Simulation summary

Nb2Au in Fmmm / DFT-r2SCAN / ρλ along the worst axis: 18.1 ×10⁻¹⁶ Ω m²